formula	space group	case	theory	remark	result
In3Au6Bi2Sb	P1	-	optB88-vdW	-	density of states N(E) averaged over approximately EF ± 0.4 eV 0.380 states/eV per atom
trigonal AgAuIn₄	P-3m1, trigonal	superlattice with 2/2 periodicity	HSE12s	doubtful: differences from other cells or methods may come from unequal k-meshes, smearings or other settings	density of states N(E) averaged over approximately EF ± 0.4 eV 0.324 states/eV per atom
monoclinic Rh₃IrGe₄	Pm, monoclinic	-	r2SCAN	-	density of states N(E) averaged over approximately EF ± 0.4 eV 0.450 states/eV per atom
Co2Ni3Cu2	I4mm	-	r2SCAN	-	density of states N(E) averaged over approximately EF ± 0.4 eV 0.783 states/eV per atom; spin polarization ratio near the Fermi energy -62.70 %; maximum site-projected spin moment 1.977 μ_B
monoclinic ZrCu₆Ga₆	C2/m, monoclinic	neutral copper vacancy (V_Cu) (site 1 of 2), 26-atom supercell	r2SCAN	-	density of states N(E) averaged over approximately EF ± 0.4 eV 0.274 states/eV per atom
orthorhombic RuAgO₃	Pmmm, orthorhombic	-	HISS	-	density of states N(E) averaged over approximately EF ± 0.4 eV 0.163 states/eV per atom
Cu6BiO8	Fm-3m	-	LDA	-	density of states N(E) averaged over approximately EF ± 0.4 eV 0.554 states/eV per atom
Pd3Se	Cmcm	-	r2SCAN-L	-	density of states N(E) averaged over approximately EF ± 0.4 eV 0.574 states/eV per atom